Simulation summary

[r²SCAN with HSE06 band edges] brownmillerite Sr₂In₂O₅, vanadium dopant on an In site, 4b site (0.25, 0.56, 0.03), under growth conditions most favorable to the defect (remark: further charges may be stable): formation energy with Fermi level at valence band top (charge +2) = -2.79 eV
[HSE06] rhombohedral RbK₂BiBr₆ (R3): theoretical band gap = 4.56 eV
[r2SCAN] orthorhombic Ho₄Ni₁₃C₄ (Cmmm): plasma frequency = 2.05 eV, rms Fermi velocity = 2.02 ×10⁵ m/s, resistivity times mean free path = 26.4 ×10⁻¹⁶ Ω m², lowest plasma frequency = 1.83 eV, highest plasma frequency = 2.15 eV, resistivity times mean free path along best axis = 24.2 ×10⁻¹⁶ Ω m²
[r2SCAN] NaGdGeO4 (Pnma), at 300 K: frequency below which heat is carried (50%) = 51 cm-1, frequency below which heat is carried (90%) = 128 cm-1